Simulation summary

Cs2Ge2Se5 [C2/c] | r2SCAN+rVV10 | me* (5° from c*): 0.83 m0 | electron mass transverse to that direction: 0.44 m0
Ca2PO3N [Pnma] | r²SCAN | a-axis electron effective mass: 0.62 m0 | conduction-band effective mass along c: 0.63 m0 | effective electron mass in the b direction: 0.68 m0
K3Bi2(PO4)3 [C2/c] | r²SCAN | conduction-band effective mass along c: 0.93 m0 | effective electron mass in the b direction: 1.0 m0 | conduction-band effective mass along the bc-plane normal: 6.9 m0
BaSrOTe [Cmcm] | r2SCAN+rVV10 | conduction-band effective mass along c: 0.64 m0 | effective electron mass in the b direction: 0.75 m0 | a-axis electron effective mass: 1.4 m0